compound; symmetry; theory; remark; result
Nb2VS4; P-31m; r2SCAN+rVV10; -; "unit-cell volume 356.2 Å³; number of atoms in the cell 21"
MnWPAs; P3m1; GGA-PBEsol; not the ground state; unit-cell volume (Z = 1) 56.28 Å³
PtGaSi2; P-3m1; r²SCAN; -; unit-cell volume (80 atoms) 1414 Å³
Cs2Na3Br5; C2/m; r²SCAN; -; "unit-cell volume 702.0 Å³; number of formula units Z 2"
Rb2KOsO4; I4/mmm; r²SCAN; -; "unit-cell volume (16 atoms) 309.0 Å³; volume per atom 19.31 Å³"
SnHg3Se4; I4/mmm; r²SCAN; -; unit-cell volume (16 atoms) 389.1 Å³
NaCaBi; F-43m; r²SCAN; -; unit-cell volume (12 atoms) 419.2 Å³
CsK2Au2; Cmc2_1; PET-MAD-S 1.6 (machine-learned potential); -; unit-cell volume (20 atoms) 775.5 Å³
ZrWC; P-62m; SCAN+rVV10; -; "unit-cell volume (Z = 3) 119.7 Å³; volume per atom 13.30 Å³"
AuPd2Zn; I4/mmm; r²SCAN; -; "unit-cell volume 121.9 Å³; number of atoms in the cell 8; volume per atom 15.23 Å³"
B8 AlAs; -; OFR2; -; unit-cell volume (Z = 2) 72.05 Å³
B2 ScCu; -; r2SCAN+rVV10; -; "unit-cell volume 33.52 Å³; number of atoms in the cell 2"
GaNbO4; Cmmm; GGA-PBE; -; "unit-cell volume (Z = 2) 135.3 Å³; volume per atom 11.27 Å³"
Heusler LiPd2Ge; Fm-3m; r2SCAN+D4; -; "unit-cell volume (16 atoms) 216.8 Å³; volume per atom 13.55 Å³"
V3B4; Immm; r²SCAN; -; unit-cell volume (Z = 2) 118.4 Å³
AgFe4V3O12; C2/m; PBE+U; -; unit-cell volume (Z = 2) 429.6 Å³